Calculated properties

Pd₄LiAg₂ in #71 by PBEsol+DMFT → linear specific heat coefficient γ 7.056 mJ/(mol K²)
Cu₂MnAl Heusler alloy in #225 by r2SCAN, quasi-harmonic to first order, at constant pressure, with the electrons' part, if any → CP (r²SCAN, T = 300 K) 95.6 J/(mol K)
UCuSn in #194 by DFT (r2SCAN) → ΔE_hull 5 meV/atom, cohesive energy 4.41 eV atom⁻¹, density of states at the Fermi energy 0.35 per eV per atom, unrenormalized Sommerfeld coefficient γ0 2.46 mJ/(mol K²), ρ 10.24 g cm⁻³, formation energy with SOC -0.191 eV atom⁻¹ [experiment: Sommerfeld coefficient 53.1 mJ/(mol K²) (CaIn2 type, low-temperature C/T, lowest T or extrapolated to 0 K)]
dititanium carbide (Ti₂C) in #227 by r2SCAN+DMFT at 600 K with a fixed double counting → relative DMFT spectral weight of the magnetic ions at the poorer gap edge (taken as 0 for no gap or a gap set by a wide band) 0.00 %, electronic heat capacity coefficient by DMFT 3.03 mJ/(mol K²)
Nb₂MnNi₃ in #194 by DFT (r2SCAN) → ΔE_hull 53 meV/atom, cohesive energy 5.20 eV atom⁻¹, density of states at the Fermi energy 0.95 per eV per atom, unrenormalized Sommerfeld coefficient γ0 13.38 mJ/(mol K²), ρ 8.72 g cm⁻³
La₅CdSi₂ in #140 by DFT (r2SCAN) → ΔE_hull 14 meV/atom, cohesive energy 4.29 eV atom⁻¹, density of states at the Fermi energy 0.88 per eV per atom, unrenormalized Sommerfeld coefficient γ0 16.56 mJ/(mol K²), ρ 5.87 g cm⁻³
Pd₂ScF₈ in #12 by DFT (r2SCAN) → ΔE_hull 80 meV/atom, cohesive energy 4.14 eV atom⁻¹, density of states at the Fermi energy 0.10 per eV per atom, unrenormalized Sommerfeld coefficient γ0 2.8 mJ/(mol K²), ρ 4.61 g cm⁻³
Pd₃Pt₂Bi₂ in #12 by DFT (r2SCAN) → ΔE_hull 72 meV/atom, cohesive energy 4.18 eV atom⁻¹, density of states at the Fermi energy 0.59 per eV per atom, unrenormalized Sommerfeld coefficient γ0 9.66 mJ/(mol K²), ρ 14.09 g cm⁻³, formation energy with SOC -0.068 eV atom⁻¹
vanadium tetraphosphide (VP₄) in #15 by PBEsol+DMFT → linear specific heat coefficient γ 8.815 mJ/(mol K²)
Th₂RuSe in #166 by r2SCAN+rVV10 → ΔE_hull 0.0 meV/atom, cohesive energy 6.71 eV atom⁻¹, density of states at the Fermi energy 0.27 per eV per atom, unrenormalized Sommerfeld coefficient γ0 2.60 mJ/(mol K²), ρ 10.16 g cm⁻³, formation energy with SOC -1.182 eV atom⁻¹
ordered Ta₀.₅Nb₀.₅C in #187, at 5 GPa by PBEsol+DMFT → linear specific heat coefficient γ 1.718 mJ/(mol K²)
potassium tetracyanoplatinate(II) (K₂Pt(CN)₄) in #56 by DFT (r2SCAN) → Cv (T = 50 K) 69 J/(mol K), Cv (T = 100 K) 121 J/(mol K), Cv (T = 200 K) 179 J/(mol K), Cv (T = 298 K) 207 J/(mol K), Cv (T = 600 K) 235 J/(mol K), Cv (T = 1000 K) 253 J/(mol K)
FeGa₄Al in #140, +3% uniaxial strain along [110], other dimensions held by PBEsol+DMFT → linear specific heat coefficient γ 17.112 mJ/(mol K²)
NbPtSi in #62, (010) face, 9.5 Å film by PBEsol+DMFT → linear specific heat coefficient γ 6.885 mJ/(mol K²)
Co2FeSnO6 in R3 by r2SCAN+U → lattice vibrational entropy at 50 K 6 J/(mol K), lattice vibrational entropy at 100 K 31 J/(mol K), lattice vibrational entropy at 200 K 100 J/(mol K), lattice vibrational entropy at 298 K 166 J/(mol K), lattice vibrational entropy at 600 K 315 J/(mol K), lattice vibrational entropy at 1000 K 436 J/(mol K)
Ba₂GaSn₃ in #25 by DFT (r2SCAN) → ΔE_hull 81 meV/atom, cohesive energy 3.39 eV atom⁻¹, density of states at the Fermi energy 0.56 per eV per atom, unrenormalized Sommerfeld coefficient γ0 7.86 mJ/(mol K²), ρ 5.68 g cm⁻³, formation energy with SOC -0.605 eV atom⁻¹
LaY₄Se₅ in #12 by DFT (r2SCAN) → ΔE_hull 6 meV/atom, cohesive energy 5.36 eV atom⁻¹, density of states at the Fermi energy 0.49 per eV per atom, unrenormalized Sommerfeld coefficient γ0 11.6 mJ/(mol K²), ρ 5.96 g cm⁻³
glassy Fe₅₆P₂₄B₂₀ by DFT (r2SCAN) (remark: a learned potential made the glass) → vibrational contribution to the entropy at 300 K 2.75 k_B per atom, zero-point vibrational energy 54.7 meV/atom
PtRh3 in Cmmm by DFT (r2SCAN) → softest optical mode frequency at q = 0 (negative if unstable) 119.9 cm^-1, directionally averaged linear coefficient of thermal expansion (CTE) at 300 K 8.501 ×10⁻⁶ K⁻¹, Grüneisen constant γ at 300 K 2.463, Cp(300 K) 100.80 J/(mol K), entropy at 298.15 K 137.16 J/(mol K)
Ba12PdPt5 in C2/m by r2SCAN+rVV10 → ΔE_hull 1 meV/atom, cohesive energy 4.06 eV atom⁻¹, density of states at the Fermi energy 0.47 per eV per atom, unrenormalized Sommerfeld coefficient γ0 20.0 mJ/(mol K²), ρ 5.66 g cm⁻³, formation energy with SOC -0.584 eV atom⁻¹
ZrRu₃C in #221 by PBEsol+DMFT → linear specific heat coefficient γ 4.490 mJ/(mol K²)
ordered Fe₃Al₀.₅Ga₀.₅Si₂ in #191 by PBEsol+DMFT → linear specific heat coefficient γ 89.04 mJ/(mol K²)
Na5Sr6Mg7 in P-3m1 by r2SCAN, quasi-harmonic to first order, at constant pressure, with the electrons' part, if any → CP (r²SCAN, T = 300 K) 461 J/(mol K)
GeTiTe₃ in #148 by PBEsol+DMFT → linear specific heat coefficient γ 12.995 mJ/(mol K²)
In2PBi in I-42d by DFT-PBEsol → softest optical mode frequency at q = 0 (negative if unstable) 32.11 cm^-1, directionally averaged linear coefficient of thermal expansion (CTE) at 300 K 3.915 ×10⁻⁶ K⁻¹, Grüneisen constant γ at 300 K 0.447, Cp(300 K) 94.68 J/(mol K), entropy at 298.15 K 167.64 J/(mol K)
molybdenum tetrafluoride (MoF₄) in #87 by harmonic phonons (r2SCAN+U+rVV10, with PBEsol+U's Born charges) → ratio of upper to lower edge of the lowest phonon band gap (r2SCAN+U, 1 if no gap) 1.25, phonon zero-point energy EZP from r2SCAN with a Hubbard U correction 55.5 meV/atom, vibrational contribution to the entropy at T = 298 K from r2SCAN with a Hubbard U correction 123.5 J/(mol K), vibrational heat capacity Cv at 298 K from r2SCAN+U harmonic phonons 102.0 J/(mol K)
LaMnNi₂ in #166 by DFT (r2SCAN) → ΔE_hull 28 meV/atom, cohesive energy 4.37 eV atom⁻¹, density of states at the Fermi energy 0.56 per eV per atom, unrenormalized Sommerfeld coefficient γ0 5.32 mJ/(mol K²), ρ 7.01 g cm⁻³
TiW₇ in #123 by DFT (r2SCAN) → Cv (T = 50 K) 42.4 J/(mol K), Cv (T = 100 K) 120.0 J/(mol K), Cv (T = 200 K) 172.8 J/(mol K), Cv (T = 298 K) 186.4 J/(mol K), Cv (T = 600 K) 196.0 J/(mol K), Cv (T = 1000 K) 198.4 J/(mol K)
TaAlGe in #43 by a learned potential, harmonic, at constant volume, without any electrons' part, on a structure that the potential relaxed and DFT didn't → constant-volume heat capacity CV at 298 K (MLIP, harmonic approximation) 68.4 J/(mol K)
LaRhNiGa₂ in #129 by PBEsol+DMFT → linear specific heat coefficient γ 7.830 mJ/(mol K²)
Mn₂GaC MAX phase by DFT (r2SCAN) → ΔE_hull 0.0 meV/atom, cohesive energy 4.40 eV atom⁻¹, density of states at the Fermi energy 0.39 per eV per atom, unrenormalized Sommerfeld coefficient γ0 3.64 mJ/(mol K²), ρ 7.05 g cm⁻³ [experiment: density 6.96 g/cm³ (theoretical density from lattice parameters)]
La₂Au₄ZnSi₃ in #115 by DFT (r2SCAN) → ΔE_hull 0.0 meV/atom, cohesive energy 4.40 eV atom⁻¹, density of states at the Fermi energy 0.36 per eV per atom, unrenormalized Sommerfeld coefficient γ0 8.5 mJ/(mol K²), ρ 10.2 g cm⁻³, formation energy with SOC -0.730 eV atom⁻¹